First-principles data

PBEsol run on Cr2Ru in Fd-3m finished: volume of the conventional unit cell (24 atoms) = 285.8 Å³
revTPSS run on MoRu3 in P-6m2 finished: volume of the conventional unit cell (Z = 1) = 55.52 Å³
WC run on Li in Fm-3m finished: volume of the conventional unit cell = 80.84 Å³, number of atoms in the cell = 4, volume per atom = 20.21 Å³
r2SCAN run on Zn3O2(OH)2 in P-3m1 finished: volume of the conventional unit cell = 92.07 Å³, number of formula units Z = 1
r2SCAN run on Y4Rh7Ge6 in C2/m finished: volume of the conventional unit cell (Z = 2) = 606.2 Å³, volume per atom = 17.83 Å³
r2SCAN run on Li2TlPBr6 in R-3 finished: volume of the conventional unit cell (hexagonal axes, 30 atoms) = 904.1 Å³
r²SCAN0 run on delafossite silver indium oxide in R-3m finished: volume of the conventional unit cell (hexagonal axes, Z = 3) = 174.0 Å³
PET-OMat-S (machine-learned potential) run on Mn4Co5Pd in P4/mmm finished: volume of the conventional unit cell = 118.7 Å³, number of atoms in the cell = 10
r2SCAN run on CuZr2N3 in P6_3/mmc finished: volume of the conventional unit cell = 158.6 Å³, number of formula units Z = 2
PBE run on Cs2PbSnCl6 in P4/mmm finished: volume of the conventional unit cell = 366.5 Å³, number of atoms in the cell = 10
PBE+D3(BJ) run on copper(II) selenide (CuSe) in Pmmn finished: volume of the conventional unit cell = 69.86 Å³, number of atoms in the cell = 4
r2SCAN run on nisbite (nickel diantimonide) finished: volume of the conventional unit cell (6 atoms) = 126.7 Å³
r2SCAN run on WAlCu in I4mm finished: volume of the conventional unit cell = 83.72 Å³, number of atoms in the cell = 6, volume per atom = 13.95 Å³
r²SCAN+U run on Ca4Mn3SnO12 in P21/m finished: volume of the conventional unit cell (Z = 2) = 435.2 Å³
EAM (force field) run on L10 NiPt in P4/mmm finished: volume of the conventional unit cell (2 atoms) = 25.22 Å³, volume per atom = 12.61 Å³
PBEsol run on In2Ga3N5 in Imm2 finished: volume of the conventional unit cell = 257.9 Å³, number of formula units Z = 2
LAK run on antifluorite potassium telluride finished: volume of the conventional unit cell (Z = 4) = 547.0 Å³
r²SCAN+U run on Ni3TiO5 in C2/m finished: volume of the conventional unit cell = 364.7 Å³, number of formula units Z = 4
r²SCAN+rVV10 run on Dy5CoBi2 in Pnma finished: volume of the conventional unit cell (Z = 4) = 854.1 Å³, volume per atom = 26.69 Å³
r2SCAN run on Ta2V in P4/mmm finished: volume of the conventional unit cell = 99.15 Å³, number of atoms in the cell = 6, volume per atom = 16.52 Å³
PET-OMAD-S (machine-learned potential) run on Cd2GeSiAs4 in I-4 finished: volume of the conventional unit cell = 390.0 Å³, number of formula units Z = 2
PBE run on Y2Al3BN6 in P3m1 finished: volume of the conventional unit cell = 147.7 Å³, number of atoms in the cell = 12, volume per atom = 12.31 Å³
r2SCAN run on SrPtPb in P2_13 finished: volume of the conventional unit cell = 360.9 Å³, number of atoms in the cell = 12
PET-OMAD-S (machine-learned potential) run on NaBi2 in Fd-3m finished: volume of the conventional unit cell (24 atoms) = 795.1 Å³